{"formula": "TlLuBeF6", "sg": "P21/m", "xc": "HSE06 hybrid DFT", "calculated minimum direct band gap [eV]": 6.81, "calculated band gap in the presence of spin-orbit coupling [eV]": 6.31, "calculated direct band gap with SOC [eV]": 6.47}